Crystal, Space group, System, Functional, Result
NiBaF4, Cmc21, "neutral Vac_{F} defect, 4a position, fractional coordinates 0, 0.33, 0.77, fluorine-rich environment", r2SCAN+U, net magnetic moment change Δμ 1 μB
AlCdMgLiS4, Pc, P_{S} defect, "the study of a defect (r2SCAN+rVV10, along one configuration coordinate)", acceptor emission bandwidth at RT 0.48 eV; HR factor of the defect 18.5
RuSi2, Cmce, evaluated at temperature T = 600 K, r2SCAN meta-GGA, cutoff frequency for 50% of the phonon heat transport 98 cm-1; cutoff frequency for 90% of the phonon heat transport 246 cm-1
Al3Ni4Ta2Ge3, I4/mmm, -, r2SCAN meta-GGA, mean atomic volume 13 Å^3/atom
In3ScY2, P4/mmm, -, r2SCAN meta-GGA, CIELAB lightness L* 80; a* (CIELAB colour) 1; b* -1; CIELAB chroma C* 1
Tl3IBr2, P-3m1, -, r2SCAN+rVV10, mean net atomic charge of Tl from Bader analysis 0.64 e; mean net atomic charge of I from Bader analysis -0.59 e; mean net atomic charge of Br from Bader analysis -0.67 e
CsBaC2O6, C2/c, -, r2SCAN meta-GGA, ΔE_f -1.9 eV atom⁻¹
MgZn2(AsO4)2, P21/c, -, HSE06 hybrid DFT, calculated energy gap 4.9 eV